{"compound": "CeScS3", "space_group": "Pnma", "method": "r²SCAN", "mean Bader atomic volume of cerium [Å³]": 20.0, "mean Bader atomic volume of scandium [Å³]": 9.9, "mean Bader atomic volume of sulfur [Å³]": 27.5}
{"compound": "ScNiPd", "space_group": "C2/m", "method": "r²SCAN", "mean Bader atomic volume of scandium [Å³]": 10.1, "mean Bader atomic volume of nickel [Å³]": 15.6, "mean Bader atomic volume of palladium [Å³]": 19.1}
{"compound": "TiVBr6", "space_group": "P-31m", "method": "r2SCAN+U+rVV10", "mean Bader atomic volume of titanium [Å³]": 9.1, "mean Bader atomic volume of vanadium [Å³]": 11.2, "mean Bader atomic volume of bromine [Å³]": 34.5}
{"compound": "Ca2ZnBiAs", "space_group": "P21/m", "method": "r2SCAN+rVV10", "mean Bader atomic volume of calcium [Å³]": 15.6, "mean Bader atomic volume of zinc [Å³]": 21.6, "mean Bader atomic volume of bismuth [Å³]": 49.8, "mean Bader atomic volume of arsenic [Å³]": 37.1}